1. PuOCl2 [Immm]: r2SCAN+rVV10 d_NN(Pu–O) 2.05 Å, d_NN(Pu–Cl) 2.72 Å
2. Sr₂SnBi₄ [No. 115]: r2SCAN+rVV10 real part of the dielectric constant at a wavelength of 633 nm 1.1, ε_2 at 633 nm 11
3. KClF₂ [No. 166]: LDA average high-frequency dielectric constant 2.111, long-wavelength refractive index n_∞ averaged over polarisation directions 1.453, birefringence Δn (n_e − n_o) 0.263
4. 1T-hafnium(IV) telluride [No. 164]: r2SCAN0 calculated band gap 0.96 eV
5. ZnTa₂N₄ [No. 227], electron carriers: HSE06+SOC thermopower S with 1e+18 carriers/cm³ at 600 K -472 μV K⁻¹, thermopower S with 1e+19 carriers/cm³ at 600 K -278 μV K⁻¹, thermopower S with 1e+20 carriers/cm³ at 600 K -113 μV K⁻¹
6. Ca₀.₂₅Ba₀.₇₅MoO₄ [No. 88], random solid solution: r²SCAN atomic volume 15.8 A^3/atom
7. Li₂PbGeSe₂S₂ [No. 42]: GGA-PBEsol (remark: doubtful) electron effective mass 0.33 m₀
8. Li₂PbS₃ [No. 44]: PET-MAD-S 1.6 (machine-learned potential) atomic volume 23.2 A^3/atom
9. Mg₂PdPt [No. 139]: r²SCAN ε_2^inter(3 eV) 9.1, ε_2^inter(5 eV) 4.4
10. CuCd(AsO₄)(OH) [No. 62]: r2SCAN+U ΔE_f -1.31 eV atom⁻¹
11. AuCr₄S₈ [No. 216]: r²SCAN gold 5d occupation number per atom 9.3, centroid of the occupied Au 5d PDOS (E_F = 0) -4.10 eV, chromium 3d occupation number per atom 4.7, centroid of the occupied Cr 3d PDOS (E_F = 0) -2.24 eV, sulfur 3p occupation number per atom 4.5, centroid of the occupied S 3p PDOS (E_F = 0) -3.04 eV
12. C12H8Br2CoN4 [P-1]: HSE06 calculated band gap 2.82 eV